{"formula": "Rb2PbSeSO6", "sg": "No. 166", "xc": "PBE", "conventional cell volume (hexagonal axes, Z = 6) [Å³]": 1296}
{"formula": "ZnAlPSe", "sg": "No. 25", "xc": "r²SCAN", "unit cell volume [Å³]": 86.16, "number of formula units Z": 1, "volume per atom [Å³]": 21.54}
{"formula": "Hf3PtS8", "sg": "No. 164", "xc": "rev-vdW-DF2", "volume of the unit cell [Å³]": 253.7, "number of formula units Z": 1, "volume per atom [Å³]": 21.14}
{"formula": "BaSrTi2O6", "sg": "No. 99", "xc": "PBE", "cell volume V (10 atoms) [Å³]": 128.9, "volume per atom [Å³]": 12.89}
{"formula": "Zr2TaNb5S12", "sg": "P1", "xc": "r²SCAN", "unit cell volume [Å³]": 430.4, "number of formula units Z": 1, "volume per atom [Å³]": 21.52}
{"formula": "Y2Co2Zn", "sg": "No. 127", "xc": "r²SCAN", "volume of the unit cell (Z = 2) [Å³]": 189.7, "volume per atom [Å³]": 18.97}
{"formula": "Cs3Pb2I3Br4", "sg": "No. 71", "xc": "r2SCAN+rVV10", "unit cell volume [Å³]": 1116, "number of atoms in the cell": 24}
{"formula": "Sc2Nb2O7", "sg": "C2/m", "xc": "HSE06", "unit cell volume (Z = 2) [Å³]": 299.8}
{"formula": "Y2FeS5", "sg": "P21/c", "xc": "HSE06+D3", "volume of the conventional unit cell (Z = 4) [Å³]": 625.3}
{"formula": "Zn5Se4S", "sg": "No. 160", "xc": "r²SCAN", "conventional cell volume (hexagonal axes) [Å³]": 662.4, "number of formula units Z": 3}
{"formula": "Na4CoO3", "sg": "No. 9", "xc": "r²SCAN", "unit cell volume [Å³]": 460.8, "number of formula units Z": 4, "volume per atom [Å³]": 14.40}
{"formula": "NaGa6Al2TaN10", "sg": "No. 160", "xc": "r²SCAN", "unit cell volume (hexagonal axes) [Å³]": 680.4, "number of atoms in the cell": 60, "volume per atom [Å³]": 11.34}
{"formula": "Zr6PtAg", "sg": "No. 200", "xc": "LDA", "cell volume V (Z = 1) [Å³]": 156.5, "volume per atom [Å³]": 19.56}
{"formula": "Na3LiPa2S6", "sg": "No. 12", "xc": "r²SCAN", "volume of the unit cell [Å³]": 553.4, "number of atoms in the cell": 24}
{"formula": "θ-Al2O3", "xc": "rigid-ion Morse (force field)", "unit-cell volume [Å³]": 178.7, "number of formula units Z": 4}
{"formula": "Cs2InBiI6", "sg": "No. 225", "xc": "PBEsol", "unit cell volume [Å³]": 1896, "number of atoms in the cell": 40, "volume per atom [Å³]": 47.39}